Calculated properties

When TiV₂P (Cmcm, orthorhombic) is calculated with r2SCAN meta-GGA, the CIE L* is 78, the redness (a*) is 0.00, the b* value is 2 and the CIE 1976 a,b chroma is 2. When C₅H₁₅Cl₂NPW (P1̄, triclinic) is calculated with r2SCAN+rVV10, the formation energy relative to the convex hull is 82 meV/atom, the cohesive energy is 4.04 eV/atom, the D_calc is 2.35 g/cm^3 and the formation energy E_f calculated with spin–orbit coupling (SOC) is -0.317 eV/atom.